Within r²SCAN shifted to the HSE06 gap + SOC, Bi2 Hg1 Rb4 (R-3m, #166) is found to have a calculated offset of the absorption onset above the band gap of 0.58 eV, a direct absorption edge (α = 10 μm⁻¹) of 1.67 eV, an α at 589 nm (direct transitions only) of 12 per μm and an ideal PCE at 0.5 μm absorber thickness (direct transitions only) of 11.7 %. KHgF4 (I4/mcm) was studied in r²SCAN shifted to the HSE06 gap, where its calculated offset of the absorption onset above the band gap equals 0.02 eV, its direct absorption edge (α = 10 μm⁻¹) equals 2.41 eV, its α at 589 nm (direct transitions only) equals 0.00 per μm and its ideal PCE at 0.5 μm absorber thickness (direct transitions only) equals 2.7 %.